r2SCAN run on Ta4CoP (space group P4/mcc) finished: volume = 15 Å³/atom
PBEsol+DMFT run on VFeCoGa (space group P4/nmm, #129) finished: largest lasting moment of a d shell in the paramagnet = 0.502 μB, largest instantaneous moment of a d shell = 1.808 μB, mass enhancement of the quasiparticles = 1.816
evGW0@r2SCAN run on ScAlN2 (space group P-4m2), +2% biaxial strain in the (001) plane finished: calculated band gap = 3.5 eV
r2SCAN run on Mg2Rh5GeP2 (space group P4/mbm, #127) finished: reflectance (450 nm) = 46 %, reflectance (550 nm) = 49 %, reflectance (633 nm) = 53 %, reflectance (650 nm) = 53 %
r2SCAN with HSE06 band edges run on 6H-SiC, phosphorus substituting for carbon (PC), Wyckoff position 2b at (1/3, 2/3, 0.71) (remark: further charges may be stable) finished: transition level above valence band (+1/0) = 2.83 eV, transition level below conduction band (+1/0) = 0.08 eV [lab value: SiC (6H, P63mc): defect level below the conduction band = 0.085 eV (for P, donor), defect level below the conduction band = 70 meV, or 0.07 eV (for P, donor, one of two levels)]
r2SCAN with HSE06 band edges run on GaAlN2 (space group P3m1, #156), nitrogen vacancy (VN), Wyckoff position 1b at (1/3, 2/3, 0.87) finished: transition level above valence band (+3/+2) = 0.44 eV, transition level below conduction band (+3/+2) = 3.77 eV, transition level above valence band (+2/+1) = 0.45 eV, transition level below conduction band (+2/+1) = 3.76 eV, transition level above valence band (+1/0) = 3.54 eV, transition level below conduction band (+1/0) = 0.67 eV
r2SCAN run on Ta6Cr7 (space group R-3m, #166) finished: bulk modulus = 243 GPa
r2SCAN run on Ag7ZnCr8Hf8S32 (space group Fmm2, #42) finished: volume = 20 Å³/atom
SCAN run on full-Heusler LiPd2Ge finished: formation energy = -0.7 eV/atom
r2SCAN run on Gd6IrO12 (space group R-3, #148) finished: elastic constant (C11) = 236 GPa, elastic constant (C12) = 117 GPa, elastic constant (C13) = 96.7 GPa, elastic constant (C33) = 239 GPa, elastic constant (C44) = 71.0 GPa, elastic constant (C14) = -2.1 GPa
r2SCAN run on NiSbS (space group P2_13, #198) finished: shear modulus = 56.7 GPa, Young's modulus = 143 GPa, Poisson ratio = 0.27, density = 6.76 g/cm³, hydrostatic bulk modulus = 102 GPa, universal anisotropy index = 0.09 [lab value: density = 6.65 g/cm³ (ullmannite, specific gravity of mineral)]
r2SCAN and r2SCAN+rVV10 run on BaAg2GeSe4 (space group I222, #23) finished: highest polar longitudinal frequency = 289 cm-1
r2SCAN+rVV10 run on HgVO3 (space group P-1, #2), 300 K finished: median free path (heat carriers) = 3.8 nm, median speed (heat carriers) = 1.9 km/s, median lifetime (heat carriers) = 1.7 ps
r2SCAN run on Mg5Rh2Ir (space group I4/mmm, #139) finished: interband ε2 (0.5 eV) = 71, interband ε2 (0.75 eV) = 59, interband ε2 (1 eV) = 46, interband ε2 (1.25 eV) = 27, interband ε2 (1.5 eV) = 21, interband ε2 (2 eV) = 19
r2SCAN run on VRu2Pt (space group P4/mmm, #123) finished: nearest neighbours (Ru–Pt) = 2.69 Å, nearest neighbours (V–Ru) = 2.69 Å
r2SCAN+U shifted to the HSE06 gap run on Ba3Fe2TiO9 (space group P6_3mc, #186) finished: refractive index at long wavelengths = 2.53, electronic permittivity = 6.40, refractive index at 589 nm = 3.30, birefringence at long wavelengths = 0.024, birefringence at 589 nm = 0.307, onset of direct absorption at 1 per μm = 2.02 eV
r2SCAN+rVV10 run on Cs2NaSbBr6 (space group Fm-3m, #225), Mössbauer signal from 121Sb nuclei finished: isomer shift against InSb (Sb) = -9.98 mm/s, quadrupole coupling (Sb) = 0.00 mm/s
r2SCAN+rVV10 run on SiO2(101) [I-42d] on a cubic Si(111) substrate finished: shortest distance across = 1.64 Å
r2SCAN+rVV10 run on melt-quenched amorphous Y2O3-Al2O3-SiO2 (22 mol% Al2O3 and 12.2 mol% Y2O3, balance SiO2) (remark: a learned potential made the glass) finished: density = 3.08 g/cm³
r2SCAN+rVV10 run on Ca4Te2SeS (space group P2/m) finished: nearest neighbours (Ca–S) = 2.93 Å, nearest neighbours (Ca–Se) = 2.97 Å, nearest neighbours (Ca–Te) = 3.10 Å
HSE06 run on Ni(NH3)4(SCN)2 (space group C2/m, #12) finished: calculated band gap = 5.1 eV
r2SCAN run on TiV4Mn5 (space group P4/mmm, #123) finished: reflectance (450 nm) = 48 %, reflectance (550 nm) = 47 %, reflectance (633 nm) = 48 %, reflectance (650 nm) = 49 %
r2SCAN + spin-orbit coupling run on C20H6F10N2 (space group P-1) finished: valence spin splitting = 0.00 meV, valence spin splitting coefficient α = 0.00 eV Å, conduction spin splitting = 0.00 meV, conduction spin splitting coefficient α = 0.00 eV Å
r2SCAN run on TaN (space group I41md), at 300 K finished: cubic forces at classical thermal displacements percent of harmonic = 9, four phonon percent of heat carrying phonons scattering = 23, tunnelling percent of conductivity = 0.00